Formula  Space group  Case  Functional  Surface energy σ [J m⁻²]
CsNi12CuZn9Sb2  P4/mmm  (001)-oriented surface, no spin  r2SCAN meta-GGA  0.24